Simulation summary

[r²SCAN] diamond-cubic germanium [Fd3̄m, No. 227]: B/G = 1.29, vl = 5.24 km/s, vt = 3.23 km/s, mean acoustic wave velocity = 3.57 km/s, Debye temp. = 374 K, κL,min = 0.81 W/m·K; vs experimental value: longitudinal speed of sound 5400 m/s, or 5.4 km/s, transverse speed of sound 3.207 km/s (cubic, 0 K), Debye temperature 360 K (diamond type)
[r²SCAN+rVV10] InSbTe2 [P4/mmm] (remark: metallic, and in good metals electrons carry most of the heat): B/G = 2.47, vl = 3.47 km/s, vt = 1.78 km/s, mean acoustic wave velocity = 1.99 km/s, Debye temp. = 190 K, κL,min = 0.40 W/m·K
[r²SCAN] Sc3MgCu4 [R-3m] (remark: metallic, and in good metals electrons carry most of the heat): B/G = 1.91, vl = 5.44 km/s, vt = 3.02 km/s, mean acoustic wave velocity = 3.37 km/s, Debye temp. = 393 K, κL,min = 0.99 W/m·K
[r²SCAN+rVV10] tetragonal AlGaZnTe₄ [I4̄, No. 82]: B/G = 1.64, vl = 3.58 km/s, vt = 2.07 km/s, mean acoustic wave velocity = 2.30 km/s, Debye temp. = 220 K, κL,min = 0.44 W/m·K